Calculated properties

Compound & Space group & Method & Remark & Result \\
\hline
elemental nitrogen & Cmcm, No. 63 & r2SCAN+D3(BJ) & doubtful: two programs disagree under rev-vdW-DF2 & mean atomic volume 19 Å³ per atom \\
LaSmCr2O8 & I-4m2, No. 119 & r2SCAN+U & - & hole effective mass in the ab plane 4.2 m_0; effective mass of holes in the c direction 4.2 m_0 \\
MgAsSe3 & R-3, No. 148 & r2SCAN+rVV10 & - & electric field gradient Vzz at Mg -0.28 ×10²¹ V/m²; asymmetry parameter of the electric field gradient at Mg 0.00; magnitude of the Mg quadrupole coupling constant 1.36 MHz; highest-frequency Mg NQR line 0.407 MHz; electric field gradient Vzz at As -0.25 ×10²¹ V/m²; asymmetry parameter of the electric field gradient at As 0.00 \\
Hf2Sn & Cmmm & PBEsol & - & lowest zone-center optical phonon frequency (negative if imaginary) 86.37 cm^-1 \\
Hf2Ti4Au3C3 & C2/c, No. 15 & r2SCAN & - & C 2p PDOS per atom integrated over occupied states 3.4; DOS-weighted average of E − EF over occupied C 2p states -3.45 eV \\
Ti3SiO & Cmcm, No. 63 & r2SCAN & - & intrinsic resistivity at 300 K 30 μΩ·cm \\
PbZn2HgSe2Te2 & Cm, No. 8 & LDA & - & polycrystalline shear wave velocity 1.292 km/s; Debye characteristic temperature from elastic data 142.6 K \\
La2CoIn & P4/mmm, No. 123 & r2SCAN & - & ħω_p 3.81 eV; root-mean-square Fermi velocity 4.97 ×10⁵ m/s; ρλ 17.9 ×10⁻¹⁶ Ω m²; ħω_p,min 3.40 eV; ωp,max 4.00 eV; ρλ product along the best axis 15.7 ×10⁻¹⁶ Ω m² \\